Calculated properties

With r2SCAN, we obtain for monoclinic V2O3(SO4)2 (space group P21/c, no. 14) an electron band mass of 20.00 mₑ.
Calculations on orthorhombic intermetallic SrCaZnGa (space group Amm2, no. 38) with r2SCAN yield a V_zz(Sr) of 2.10 ×10²¹ V/m², a strontium electric field gradient (EFG) asymmetry parameter of 0.91, a magnitude of the Sr quadrupole coupling constant of 15.5 MHz, a highest Sr NQR frequency of 2.40 MHz, a V_zz(Ca) of 1.24 ×10²¹ V/m² and a calcium electric field gradient (EFG) asymmetry parameter of 0.19.
With AMSET without the carriers' screening of phonons (r²SCAN's bands fitted to HSE06's, with spin-orbit coupling), we obtain for rhombohedral calcium bismuth selenide (CaBi2Se4) (space group R-3m, no. 166) an AMSET electron drift mobility at T = 600 K of 62 cm² V⁻¹ s⁻¹, a (S²σ)_max (n-type, T = 600 K, AMSET) of 2.4 μW/(cm K²), a thermoelectric power from AMSET for 10¹⁹ electrons/cm³ at 600 K of -174 uV/K, a ZT at optimal n-type doping (T = 600 K, assumed κ_L) of 0.13, an electron mobility μ_e at 600 K along the second-highest-mobility axis (AMSET) of 83 cm² V⁻¹ s⁻¹ and an intrinsic electron–polar-phonon scattering rate at 600 K of 137.6 per ps.
With r²SCAN with HSE06 band edges, we obtain for Ti on Cd2SeTe(110) (remark: this method failed a lab check: a barrier's change between two contacts on one III–V crystal; this method failed a lab check: a barrier's change between two nitrides or other such compounds on Si or Ge) an E_c − E_F at the interface of -0.46 eV and an E_F − E_v at the interface of 1.55 eV.
Calculations on the (0001) surface of Mn3Ni5Sn4 (space group P-3m1) with r2SCAN yield a vacuum work function of 4.43 eV.
Calculations on rhombohedral chromium hafnium selenide (CrHf3Se8) (space group R-3m, no. 166) (temperature: 300 K) with r²SCAN+rVV10 yield a heat-carrier mean free path (median) of 81 nm, a median group velocity of heat-carrying phonons of 2.1 km/s and a median lifetime of heat-carrying phonons of 32 ps.
With r²SCAN + spin-orbit coupling, we obtain for tetragonal Ba4ZnTiTa2O12 (space group P4/mmm, no. 123) a band gap E_g including spin-orbit coupling (r2SCAN) of 1.65 eV.
With HSE06, we obtain for monoclinic B3AlN3As (space group Cm, no. 8) a lowest q = 0 optical phonon frequency ν_opt (minus sign if imaginary) of 203.0 cm^-1.
With r²SCAN+rVV10, we obtain for monoclinic barium indium bismuth antimonide (Ba2InBiSb) (space group P21/m, no. 11) a real permittivity ε′ at 633 nm of 9.6 and an ε_2 at 633 nm of 10.
Calculations on triclinic manganese tantalum fluoride (MnTa2F12) (space group P-1, no. 2) with r²SCAN + spin-orbit coupling yield a magnetocrystalline anisotropy K of 0.021 MJ/m³, a magnetocrystalline anisotropy energy of 0.026 meV per magnetic atom and a spin-only magnetisation of 0.29 T.
With r2SCAN, we obtain for a dilute Sc impurity in ThSi2-type YSi2 (space group I41/amd, no. 141) (remark: it replaces Y; with a chemical potential of -1.93 eV for the replaced atom) a heat of solution with respect to the pure elemental solute of -1.20 eV.
With r2SCAN, we obtain for orthorhombic potassium iron molybdenum oxide (K3FeMo2O9) (space group Cmcm, no. 63) a crystal density of 3.16 g/cm^3, a decomposition energy (negative if stable) of 81 meV/atom and a cohesive energy E_c of 5.03 eV atom⁻¹.
With r²SCAN+rVV10, we obtain for monoclinic gold plutonium bromide (Au2PuBr6) (space group C2/c, no. 15) a calculated E_gap with SO coupling of 0.00 eV.
With r2SCAN, we obtain for the triclinic CuWO4 (0 0 1) surface (space group P-1, no. 2) (outermost layer O, subsurface CuO, from the bulk band edges) a valence band maximum below the vacuum level of 6.91 eV.
With HSE06, we obtain for a Zr(W) center in O-W glass (25 at.% W, balance O) (site-averaged) (remark: this method missed its lab check; a learned potential made the glass) a vertical charge transition level above the VBM, charge -1 to -2 of 3.66 eV and an E_C − E_t, vertical transition -1 → -2 of 0.11 eV.
With r2SCAN, we obtain for Co6Pt12Cu (space group R-3) a DOS at the Fermi level (SOC included) of 0.82 per eV per atom and a cohesive energy E_c including the spin-orbit interaction of 5.01 eV atom⁻¹.
Calculations on DyAgSi (space group P-62m) with HSE06 (remark: 4f levels left out) yield a calculated band gap of 0.00 eV.
With r2SCAN, we obtain for trigonal silver copper osmium chloride (AgCuOsCl6) (space group P-31c, no. 163) an absolute local spin moment on Cu including SOC of 0.31 Bohr magnetons and an absolute local spin moment on Os including SOC of 0.78 Bohr magnetons.
Calculations on tetragonal ordered ZnSn0.5Si0.5P2 (space group I-4, no. 82) with G₀W₀@r²SCAN, with spin-orbit coupling where it matters, averaged at 300 K, over all directions yield an average electron effective mass m_e* from G0W0 of 0.56 mₑ.
With r2SCAN, we obtain for cubic intermetallic ScTiCoNi (space group F-43m, no. 216) a N_3d(E_F) of Sc in states/(eV·Sc atom) of 0.55, a N_3d(E_F) of Ti in states/(eV·Ti atom) of 1.22, a N_3d(E_F) of Co in states/(eV·Co atom) of 0.45 and a N_3d(E_F) of Ni in states/(eV·Ni atom) of 1.08.
With TPSS, we obtain for D022 VAl3 ((110) biaxial strain, ε = +1%) a V/N of 14.7 Å3/atom.
Calculations on monoclinic yttrium manganese scandium sulfide (Y2MnScS6) (space group P21/c, no. 14) with r2SCAN yield a V/N of 20.4 Å3/atom.
With r²SCAN with the coupling to phonons, we obtain for monoclinic scandium ruthenium silicide (Sc2RuSi2) (space group C2/m, no. 12) an electronic heat capacity coefficient calculated with r2SCAN, after any correction for spin-orbit interaction of 10.31 mJ/(mol K²).
With r²SCAN+rVV10, we obtain for Hf0.18Ti0.07Te0.75O2 glass (remark: a learned potential made the glass) a mass per unit volume of 5.893 g/cm^3, a modulus of elasticity of 56.869 GPa, a mean number of nearest neighbours around a cation of 4.525, an average nearest-neighbor bond length of 1.989 angstrom and a formation energy E_f of -1.725 eV atom⁻¹.
With r2SCAN, we obtain for Sc2GeAs (space group Cmcm) a NN Sc–As separation of 2.62 angstrom and a shortest Ge–Ge distance of 2.67 angstrom.
With r2SCAN, we obtain for α-Na2NpO4 a VB1–VB2 splitting in the spin channel of the VBM of 0.00 eV.
Calculations on monoclinic rubidium iron selenide (RbFeSe2) (space group C2/c, no. 15) with PBEsol yield an E_form of -0.71 eV atom⁻¹.
With r2SCAN, we obtain for cubic intermetallic Li2PdGa (space group F-43m, no. 216) an average QTAIM atomic volume of Li of 3.4 Å³, an average QTAIM atomic volume of Pd of 27.5 Å³ and an average QTAIM atomic volume of Ga of 20.9 Å³.
With r²SCAN+U+rVV10, we obtain for monoclinic cesium magnesium vanadium iodide (CsMgVI6) (space group C2, no. 5) a V/N of 44.2 Å3/atom.
With r2SCAN, we obtain for monoclinic hafnium zirconium indium nitride (Hf2Zr4In3N3) (space group C2/c, no. 15) a number of 5p electrons per indium atom in filled states of 2.2, an E_F-referenced center of mass of the occupied In 5p partial DOS of -2.90 eV, a number of 2p electrons per nitrogen atom in filled states of 4.0 and an E_F-referenced center of mass of the occupied N 2p partial DOS of -5.59 eV.
With r²SCAN+rVV10, we obtain for the TiS2/1L-SnO junction an unrelaxed work of separation W_sep of 0.247 J/m2, an interlayer spacing at the contact of 3.405 angstrom, a contact work function of 5.972 eV and a change in vacuum level upon adsorption of the 2D material of -0.572 eV.
With PBEsol, we obtain for ScZr2Al (space group P4/mmm) a lowest q = 0 optical phonon frequency ν_opt (minus sign if imaginary) of 167.4 cm^-1, a ρ_ph(300 K) in the ab plane of 51.44 uOhm cm, a phonon-limited resistivity along the c axis at 300 K of 35.44 uOhm cm, an electron-phonon coupling parameter of 0.460 and an electron mean free path at 300 K of 4.152 nm.